Computed values

formula & space group & case & functional & remark & result \\
\hline
RbTlCuAuI$_{4}$ & C2 & uniaxial strain ε = +1% along [100] & DFT-PBEsol & - & lowest optical phonon at the zone centre (negative if imaginary) 19.39 cm⁻¹ \\
Rb$_{2}$KZrSeClF$_{4}$ & Imm2 & - & DFT (r2SCAN) & - & shear modulus 6 GPa; Young's modulus 16 GPa \\
CaMg2Zn2In2 & R-3m & - & DFT (r2SCAN) & - & field gradient Vzz (In) 2.70 ×10²¹ V/m²; field gradient's asymmetry (In) 0.00; quadrupole coupling size (In) 50.4 MHz; highest NQR line (In) 8.41 MHz \\
MoFe$_{2}$B$_{4}$ & Immm & -1% biaxial strain parallel to (001) & DFT-PBEsol & - & net magnetic moment 0.20 μB/atom \\
Ag$_{2}$HgSiSe$_{2}$S$_{2}$ & Fmm2 & p-type carriers & r2SCAN + spin-orbit coupling & The undoped crystal's own electrons and holes change the coefficient by 10 μV/K or more up to 10¹⁸ per cm³ at 600 K and up to 10¹⁹ at 900 K, and the second set's often at heavier doping and lower temperature too. Those values, of which some even have their sign reversed, hang on the gap, and on giving electrons and holes the same relaxation time. r2SCAN usually makes a gap too narrow. HSE06 gives these bands a gap of 1.08 eV & highest power factor over relaxation time (300 K) 8.4 ×10¹⁰ W/(m K² s); highest power factor over relaxation time (600 K) 21 ×10¹⁰ W/(m K² s); highest power factor over relaxation time (900 K) 35 ×10¹⁰ W/(m K² s) \\
Bi4Cu4Se9 & Pnma & - & hybrid DFT (HSE06) & - & calculated band gap 1.02 eV \\
Ba$_{3}$CoV$_{2}$O$_{9}$ & P$\bar{3}$m1 & using the Ba$_{3}$CoNb$_{2}$O$_{9}$ cell parameters & DFT (r2SCAN) & - & largest spin moment on one atom 2.694 μB \\
HgNiF$_{6}$ & R$\bar{3}$ & - & r2SCAN+U & - & electron mass (in the ab plane) 4.1 m_e; electron mass (along c) 2.4 m_e \\